DFT results

Calculations on rhombohedral Sb [R-3m] with HSE06+D3(BJ) yield a unit cell volume (hexagonal axes, 6 atoms) of 172.5 Å³.
Calculations on tetragonal BGeLiO₄ [I4̄] with MACE-MPA-0+D3(BJ) (machine-learned potential) yield a cell volume (14 atoms) of 142.1 Å³.
Calculations on cubic BaPtSe [P2₁3] with hybrid DFT (HSE06) yield a unit cell volume (Z = 4) of 316.4 Å³.
Calculations on orthorhombic NdNiRu [Imma] with DFT (r2SCAN) yield a unit cell volume of 206.8 Å³ and a number of atoms in the cell of 12.